VSc4C4 (space group C2/m); DFT (r2SCAN); cell volume: 475.6 Å³; number of formula units Z: 4; volume per atom: 13.21 Å³
TiBa2O2S2 (space group P2_1/m); DFT-PBEsol; unit-cell volume (Z = 2): 317.1 Å³
MgCd5Te6 (space group R3); DFT (r2SCAN); volume of the conventional unit cell (hexagonal axes, 36 atoms): 1261 Å³
SrCa2Mg2Ga2 (space group R-3m); DFT (r2SCAN); conventional cell volume (hexagonal axes): 596.2 Å³; number of atoms in the cell: 21